Calculated properties

Q: What does r2SCAN give for Ag6TeS6 (R-3m)?
A: The volume of the unit cell (hexagonal axes, 39 atoms) is 825.5 Å³.

Task: estimate the PBE result for NiPt (R-3m).
Answer: volume of the unit cell (hexagonal axes) 81.37 Å³, number of atoms in the cell 6 and volume per atom 13.56 Å³

Task: estimate the HSE06 result for Rb2HOCl (P21/m).
Answer: volume of the unit cell 249.8 Å³ and number of formula units Z 2

Task: estimate the r²SCAN+U result for BaGdAgFeO5 (P4mm).
Answer: volume of the unit cell 126.0 Å³ and number of formula units Z 1

Task: estimate the r²SCAN+rVV10 result for ScNi2Ga (Fm-3m).
Answer: volume of the unit cell 212.5 Å³ and number of atoms in the cell 16

Q: What does PBEsol give for Hf2FeN (R-3m)?
A: The volume of the unit cell (hexagonal axes, Z = 3) is 165.1 Å³.

Q: What does r²SCAN+rVV10 give for BiSb2Te3 (P-3m1)?
A: The volume of the unit cell (12 atoms) is 399.2 Å³.

Task: estimate the SevenNet-l3i5 (machine-learned potential) result for SrAl2SnO6 (R32).
Answer: volume of the unit cell (hexagonal axes) 322.3 Å³ and number of atoms in the cell 30